Calculated properties

crystal; space group; method; result
Y2Ga9Al; #123; DFT-r2SCAN; "mean Bader basin volume (Y) 15.5 Å³; mean Bader basin volume (Ga) 19.9 Å³; mean Bader basin volume (Al) 12.6 Å³"
C12H36Cl3CrO6S6; #148; r²SCAN+rVV10; "mean Bader basin volume (Cr) 7.6 Å³; mean Bader basin volume (H) 6.0 Å³; mean Bader basin volume (C) 10.9 Å³; mean Bader basin volume (O) 15.2 Å³; mean Bader basin volume (S) 16.4 Å³; mean Bader basin volume (Cl) 36.9 Å³"
Ta3W; #8; DFT-r2SCAN; "mean Bader basin volume (Ta) 16.7 Å³; mean Bader basin volume (W) 19.6 Å³"
Fr3Al2H9; P63/mmc; DFT-r2SCAN; "mean Bader basin volume (Fr) 42.4 Å³; mean Bader basin volume (Al) 4.7 Å³; mean Bader basin volume (H) 13.5 Å³"
Sc3Co6Si2; #229; DFT-r2SCAN; "mean Bader basin volume (Sc) 11.6 Å³; mean Bader basin volume (Co) 13.2 Å³; mean Bader basin volume (Si) 17.0 Å³"
C14H10N2NiO4S4; #2; r²SCAN+rVV10; "mean Bader basin volume (N) 12.8 Å³; mean Bader basin volume (H) 4.7 Å³; mean Bader basin volume (Ni) 13.0 Å³; mean Bader basin volume (C) 9.1 Å³; mean Bader basin volume (O) 17.1 Å³; mean Bader basin volume (S) 25.5 Å³"
C9H8Br2O; P21/c; r²SCAN+rVV10; "mean Bader basin volume (C) 9.6 Å³; mean Bader basin volume (H) 5.7 Å³; mean Bader basin volume (O) 15.4 Å³; mean Bader basin volume (Br) 36.2 Å³"
Pd9InSb2; #123; DFT-r2SCAN; "mean Bader basin volume (Pd) 16.1 Å³; mean Bader basin volume (In) 14.9 Å³; mean Bader basin volume (Sb) 17.0 Å³"
C12H9ClN2S; #2; r²SCAN+rVV10; "mean Bader basin volume (C) 9.9 Å³; mean Bader basin volume (H) 6.7 Å³; mean Bader basin volume (N) 13.1 Å³; mean Bader basin volume (S) 26.4 Å³; mean Bader basin volume (Cl) 32.9 Å³"
C4H3N3O; Pna21; r²SCAN+rVV10; "mean Bader basin volume (C) 8.1 Å³; mean Bader basin volume (H) 2.9 Å³; mean Bader basin volume (O) 17.7 Å³; mean Bader basin volume (N) 16.3 Å³"
CaMgAu2Zn2; P-3m1; DFT-r2SCAN; "mean Bader basin volume (Ca) 14.2 Å³; mean Bader basin volume (Mg) 6.2 Å³; mean Bader basin volume (Au) 30.8 Å³; mean Bader basin volume (Zn) 17.6 Å³"
K2CaYbBi2; #115; r²SCAN+rVV10; "mean Bader basin volume (K) 27.1 Å³; mean Bader basin volume (Ca) 16.9 Å³; mean Bader basin volume (Yb) 22.8 Å³; mean Bader basin volume (Bi) 71.9 Å³"
Sc6Mg5Bi; Cmmm; DFT-r2SCAN; "mean Bader basin volume (Sc) 17.7 Å³; mean Bader basin volume (Mg) 25.6 Å³; mean Bader basin volume (Bi) 44.2 Å³"
calciolangbeinite (K2Ca2(SO4)3); #19; DFT-r2SCAN; "mean Bader basin volume (K) 19.9 Å³; mean Bader basin volume (Ca) 12.1 Å³; mean Bader basin volume (S) 3.5 Å³; mean Bader basin volume (O) 16.5 Å³"
CsLiPaSe3; Cmcm; r²SCAN+rVV10; "mean Bader basin volume (Cs) 38.0 Å³; mean Bader basin volume (Li) 3.6 Å³; mean Bader basin volume (Pa) 21.6 Å³; mean Bader basin volume (Se) 39.5 Å³"
UH2I2Cl2; #12; r²SCAN+rVV10; "mean Bader basin volume (U) 20.9 Å³; mean Bader basin volume (H) 10.2 Å³; mean Bader basin volume (I) 48.5 Å³; mean Bader basin volume (Cl) 35.6 Å³"
AgZn2MnSe4; #121; DFT-r2SCAN; "mean Bader basin volume (Ag) 22.8 Å³; mean Bader basin volume (Zn) 14.7 Å³; mean Bader basin volume (Mn) 14.7 Å³; mean Bader basin volume (Se) 31.0 Å³"
Pd9AgBi2; P4/mmm; DFT-r2SCAN; "mean Bader basin volume (Pd) 16.4 Å³; mean Bader basin volume (Ag) 15.5 Å³; mean Bader basin volume (Bi) 18.4 Å³"
ScHf2Ni4Ge4; #71; DFT-r2SCAN; "mean Bader basin volume (Sc) 11.2 Å³; mean Bader basin volume (Hf) 13.4 Å³; mean Bader basin volume (Ni) 13.1 Å³; mean Bader basin volume (Ge) 18.0 Å³"
Ti4GaC3 MAX phase; -; DFT-r2SCAN; "mean Bader basin volume (Ti) 8.7 Å³; mean Bader basin volume (Ga) 22.1 Å³; mean Bader basin volume (C) 12.8 Å³"
CaNiGeN; #129; DFT-r2SCAN; "mean Bader basin volume (Ca) 12.4 Å³; mean Bader basin volume (Ni) 13.6 Å³; mean Bader basin volume (Ge) 15.9 Å³; mean Bader basin volume (N) 17.0 Å³"
ThH2Br2; #166; r²SCAN+rVV10; "mean Bader basin volume (Th) 19.1 Å³; mean Bader basin volume (H) 6.0 Å³; mean Bader basin volume (Br) 34.5 Å³"
EuBi2; #63; r²SCAN+rVV10; "mean Bader basin volume (Eu) 21.7 Å³; mean Bader basin volume (Bi) 35.9 Å³"
YIr3B; #221; DFT-r2SCAN; "mean Bader basin volume (Y) 12.6 Å³; mean Bader basin volume (Ir) 18.6 Å³; mean Bader basin volume (B) 5.8 Å³"